DFT results

Task: estimate the PET-OMat-S (machine-learned potential) result for FeMo (Pm-3m).
Answer: unit cell volume (2 atoms) 27.30 Å³

Q: What does DFT (r2SCAN) give for ZrCoPd2 (Pbcm)?
A: The unit cell volume (80 atoms) is 1217 Å³.

Task: estimate the PBE+U result for EuNi9Ge4 (I4/mcm).
Answer: unit cell volume (Z = 4) 750.4 Å³ and volume per atom 13.40 Å³

Q: What does r2SCAN+rVV10 give for NiAlSb (P-3m1)?
A: The unit cell volume (72 atoms) is 1310 Å³.